Calculated properties

Pd5GaBi in P4/mmm by r2SCAN meta-GGA → shear modulus 48.7 GPa, Young's modulus 131 GPa, Poisson ratio 0.34, density 11.2 g/cm³, hydrostatic bulk modulus 140 GPa, universal anisotropy index 0.72
NiIrP6 in C2/m by r2SCAN meta-GGA → shear modulus 98 GPa, Young's modulus 241 GPa